DFT results

## In₂Cu₂O₅ in P2₁2₁2, no. 18
r²SCAN+U results
conventional cell volume: 215.8 Å³
number of atoms in the cell: 18

## FeBi₂O₆ in P4₂/mnm, no. 136
r²SCAN+U results
volume of the unit cell: 235.8 Å³
number of atoms in the cell: 18

## GaSH in P-6m2, no. 187
DFT (PBEsol) results
unit cell volume (Z = 1): 35.39 Å³

## GdTi3(BO3)4 in R32
r2SCAN meta-GGA results
volume of the conventional unit cell (hexagonal axes): 624.0 Å³
number of atoms in the cell: 60
volume per atom: 10.40 Å³

## GaIn₃P₃As in Amm2, no. 38
DFT (PBEsol) results
unit cell volume: 394.8 Å³
number of formula units Z: 2

## cubic titanium carbide
DFT-LDA results
cell volume (Z = 4): 77.13 Å³

## SnGeO₄ in I4₁md, no. 109
r2SCAN meta-GGA results
unit cell volume: 258.0 Å³
number of formula units Z: 4
volume per atom: 10.75 Å³

## GaCu₂AgTe₄ in Amm2, no. 38
HSE06 hybrid DFT results
volume of the conventional unit cell (Z = 2): 444.2 Å³

## NbC in P63/mmc
MEAM (force field) results
unit-cell volume (8 atoms): 95.57 Å³

## BiCoTi₃ in P2₁/m, no. 11
r2SCAN meta-GGA results
conventional cell volume (Z = 2): 182.2 Å³

## BaCaSi in Pnma
HSE06 hybrid DFT results
unit-cell volume (12 atoms): 397.4 Å³

## matlockite-type strontium fluoroiodide
r²SCAN+rVV10 results
unit cell volume (6 atoms): 158.3 Å³

## Cd₅S₃Se₂ in Cm, no. 8
PET-OMat-S (machine-learned potential) results
unit-cell volume: 551.7 Å³
number of formula units Z: 2

## BiCaO₂I in Cmcm, no. 63
r2SCAN meta-GGA results
unit cell volume: 434.6 Å³
number of formula units Z: 4

## FePt in Pm-3m, no. 221
r2SCAN meta-GGA results
remark: not the ground state
unit cell volume: 28.38 Å³
number of atoms in the cell: 2
volume per atom: 14.19 Å³

## CuCo in Pmm2, no. 25
MEAM (force field) results
cell volume V (6 atoms): 69.82 Å³

## TcMn₂O₆ in P-31m, no. 162
HSE06 hybrid DFT results
cell volume: 85.86 Å³
number of formula units Z: 1
volume per atom: 9.540 Å³

## ZnCo₂Ge in Cmmm, no. 65
HSE06 hybrid DFT results
cell volume: 91.60 Å³
number of atoms in the cell: 8
volume per atom: 11.45 Å³

## InHg₂CsSe₄ in I222, no. 23
r2SCAN meta-GGA results
volume of the conventional unit cell: 556.0 Å³
number of atoms in the cell: 16

## Au₅Cu in P2/m, no. 10
PET-MAD-S 1.6 (machine-learned potential) results
unit cell volume: 100.8 Å³
number of formula units Z: 1

## trigonal Te in P3121
PBEsol+D3 results
volume of the unit cell: 94.86 Å³
number of atoms in the cell: 3
volume per atom: 31.62 Å³

## Sn₂SrRb₂Se₄ in C2/m, no. 12
DFT (PBEsol) results
conventional cell volume: 578.4 Å³
number of atoms in the cell: 18

## SnIn₂GeTe₆ in P31m, no. 157
r²SCAN+D3(BJ) results
unit cell volume: 331.8 Å³
number of formula units Z: 1

## Mo₃Ta₄ in R-3m, no. 166
MACE-MPA-0 (machine-learned potential) results
unit-cell volume (hexagonal axes, 21 atoms): 355.9 Å³

## Al₄InAs₅ in I-4, no. 82
r²SCAN+rVV10 results
unit cell volume: 473.0 Å³
number of formula units Z: 2

## ReMoSe₄ in Pmma, no. 51
PBE+D3(BJ) results
unit cell volume (12 atoms): 232.8 Å³

## Pb₂Mn₃Sc in P-3m1, no. 164
MACE-MPA-0 (machine-learned potential) results
remark: not the ground state
conventional cell volume: 117.7 Å³
number of formula units Z: 1

## SnSiGeC in R3m
WC results
unit cell volume (hexagonal axes): 225.4 Å³
number of formula units Z: 3

## Pr4Y11S22 in C2/m
r2SCAN meta-GGA results
cell volume V: 1785 Å³
number of formula units Z: 2

## GaMnIr₂ in P4/mmm, no. 123
optB86b-vdW results
cell volume V: 55.62 Å³
number of formula units Z: 1
volume per atom: 13.90 Å³

## Zn₅MgS₆ in Cm, no. 8
PET-OMat-S (machine-learned potential) results
volume of the conventional unit cell: 496.5 Å³
number of formula units Z: 2

## BiV3O6 in P212121
r²SCAN+U+rVV10 results
volume of the unit cell (80 atoms): 904.8 Å³